First-principles data

* SrGa2Bi in P21/m: r2SCAN+rVV10 energy above hull (E_hull) 88 meV per atom, cohesion energy 3.13 eV per atom, total density of states (TDOS) at EF 0.40 per eV per atom, bare Sommerfeld coefficient 3.80 mJ/(mol K²), crystallographic density Dx 6.84 g/cm³, formation energy E_f calculated with spin–orbit coupling (SOC) -0.497 eV per atom
* MgPd4PtAs in P4/mmm: r²SCAN energy above hull (E_hull) 0.0 meV per atom, cohesion energy 4.35 eV per atom, total density of states (TDOS) at EF 0.26 per eV per atom, bare Sommerfeld coefficient 4.34 mJ/(mol K²), crystallographic density Dx 10.85 g/cm³, formation energy E_f calculated with spin–orbit coupling (SOC) -0.525 eV per atom
* Ta6S in P-1: r²SCAN phonon contribution to the entropy (T = 50 K) 26.6 J/(mol K), phonon contribution to the entropy (T = 100 K) 87.5 J/(mol K), phonon contribution to the entropy (T = 200 K) 182.7 J/(mol K), phonon contribution to the entropy (T = 298 K) 246.4 J/(mol K), phonon contribution to the entropy (T = 600 K) 364.7 J/(mol K), phonon contribution to the entropy (T = 1000 K) 452.9 J/(mol K)
* Au2 Ca1 Mg2 Zn2 in R-3m, no. 166: r²SCAN energy above hull (E_hull) 28 meV per atom, cohesion energy 2.68 eV per atom, total density of states (TDOS) at EF 0.41 per eV per atom, bare Sommerfeld coefficient 6.86 mJ/(mol K²), crystallographic density Dx 7.16 g/cm³, formation energy E_f calculated with spin–orbit coupling (SOC) -0.514 eV per atom
* Au2 Sn1 Zr1 in I4/mmm, no. 139: r²SCAN energy above hull (E_hull) 97 meV per atom, cohesion energy 4.36 eV per atom, total density of states (TDOS) at EF 0.41 per eV per atom, bare Sommerfeld coefficient 3.88 mJ/(mol K²), crystallographic density Dx 12.67 g/cm³, formation energy E_f calculated with spin–orbit coupling (SOC) -0.416 eV per atom
* C2 Cr2 N1 Ta1 in Amm2, no. 38: PBEsol+DMFT Sommerfeld coefficient γ 4.506 mJ/(mol K²)
* Mo3 Pd2 Rh3 in Immm, no. 71: r²SCAN energy above hull (E_hull) 62 meV per atom, cohesion energy 5.29 eV per atom, total density of states (TDOS) at EF 0.83 per eV per atom, bare Sommerfeld coefficient 15.60 mJ/(mol K²), crystallographic density Dx 11.54 g/cm³
* Cu3 Rh1 Sc4 in P4/mmm, no. 123: PBEsol+DMFT Sommerfeld coefficient γ 13.760 mJ/(mol K²)
* Bi1 In1 Ni1 in F-43m, no. 216: PBEsol+DMFT Sommerfeld coefficient γ 3.444 mJ/(mol K²)
* Al4 Co1 Pt1 Rh2 in R-3m, no. 166: PBEsol+DMFT Sommerfeld coefficient γ 28.696 mJ/(mol K²)
* Ti2NiRh5 in Pbam: r²SCAN energy above hull (E_hull) 3 meV per atom, cohesion energy 5.79 eV per atom, total density of states (TDOS) at EF 0.69 per eV per atom, bare Sommerfeld coefficient 12.96 mJ/(mol K²), crystallographic density Dx 10.25 g/cm³
* Ga1 Ir1 Mg1 Zr1 in F-43m, no. 216: LDA lowest Γ-point phonon frequency excluding acoustic modes (imaginary reported as negative) 140.9 cm⁻¹, αV/3 (300 K) 10.05 ppm/K, Grüneisen parameter at 300 K 2.004, isobaric heat capacity at 300 K 93.96 J/(mol K), entropy (298.15 K) 126.20 J/(mol K), refractive index difference ne − no 0.000
* Al6 Cu4 Sr1 in P-6m2, no. 187: r²SCAN energy above hull (E_hull) 38 meV per atom, cohesion energy 3.83 eV per atom, total density of states (TDOS) at EF 0.24 per eV per atom, bare Sommerfeld coefficient 6.3 mJ/(mol K²), crystallographic density Dx 4.76 g/cm³
* Fe2 Ge1, thin (10-10)-oriented layer, about 11 Å thick, with Pt for the outermost Fe: PBEsol+DMFT Sommerfeld coefficient γ 66.09 mJ/(mol K²)
* Ir1 La8 Rh3 in Cm, no. 8: r²SCAN energy above hull (E_hull) 48 meV per atom, cohesion energy 5.16 eV per atom, total density of states (TDOS) at EF 0.93 per eV per atom, bare Sommerfeld coefficient 26.4 mJ/(mol K²), crystallographic density Dx 7.02 g/cm³, formation energy E_f calculated with spin–orbit coupling (SOC) -0.579 eV per atom
* amorphous Co83Ta7Zr10: r²SCAN (remark: a learned potential made the glass; some cells are partly ordered) vibrational entropy S_vib at 300 K 3.79 k_B per atom, E_ZPE 33.9 meV per atom